Formula	Space group	Theory	Result
LaYSc2	Fm-3m	r2SCAN meta-GGA	La 5d projected DOS at the Fermi level (states/eV per La atom) 0.94; La 4f projected DOS at the Fermi level (states/eV per La atom) 0.18; Y 4d projected DOS at the Fermi level (states/eV per Y atom) 0.95; Sc 3d projected DOS at the Fermi level (states/eV per Sc atom) 1.00
AlC₂Nb₃	P6₃/mmc	r2SCAN meta-GGA	Nb 4d projected DOS at the Fermi level (states/eV per Nb atom) 0.35; Al 3p projected DOS at the Fermi level (states/eV per Al atom) 0.047; C 2p projected DOS at the Fermi level (states/eV per C atom) 0.14